{"compound": "GaP", "method": "DD-RSH-CAM with spin-orbit coupling", "calculated minimum direct energy gap less the fundamental gap with the dielectric-dependent range-separated hybrid DD-RSH-CAM [eV]": 0.58}
{"compound": "Y4Zr3O12", "space_group": "P-1", "method": "DD-RSH-CAM with spin-orbit coupling", "calculated minimum direct energy gap less the fundamental gap with the dielectric-dependent range-separated hybrid DD-RSH-CAM [eV]": 0.10}
{"compound": "Al3AsSe2S", "space_group": "Cm", "method": "DD-RSH-CAM with spin-orbit coupling", "calculated minimum direct energy gap less the fundamental gap with the dielectric-dependent range-separated hybrid DD-RSH-CAM [eV]": 0.00}
{"compound": "K2CdTe2", "space_group": "Ibam", "method": "DD-RSH-CAM with spin-orbit coupling", "calculated minimum direct energy gap less the fundamental gap with the dielectric-dependent range-separated hybrid DD-RSH-CAM [eV]": 0.00}
{"compound": "InAl(BO3)2", "space_group": "R-3", "method": "DD-RSH-CAM with spin-orbit coupling", "calculated minimum direct energy gap less the fundamental gap with the dielectric-dependent range-separated hybrid DD-RSH-CAM [eV]": 0.06}